1. AlGaN2 (space group P3m1, trigonal): SevenNet-l3i5 (machine-learned potential) unit cell volume 44.66 Å³, number of formula units Z 1
2. InFe2Nb (space group Fm-3m, cubic): revTPSS unit cell volume 222.9 Å³, number of atoms in the cell 16
3. PtPdFe2 (space group P4/mmm, tetragonal): r²SCAN unit cell volume 55.20 Å³, number of atoms in the cell 4
4. Ni2Pt4PdMnFe4 (space group P4mm, tetragonal): GGA-PBEsol unit cell volume (Z = 1) 155.8 Å³, volume per atom 12.98 Å³
5. AlZr5 (space group Cmmm, orthorhombic): r²SCAN unit cell volume (Z = 2) 262.1 Å³, volume per atom 21.84 Å³
6. PtCd (space group P4/mmm): r²SCAN unit cell volume 34.08 Å³, number of atoms in the cell 2
7. carbon (C) (space group Fd-3m, cubic): r²SCAN unit cell volume 45.12 Å³, number of atoms in the cell 8
8. Co2TaB (space group P21/c, monoclinic): GGA-PBEsol unit cell volume 166.9 Å³, number of atoms in the cell 16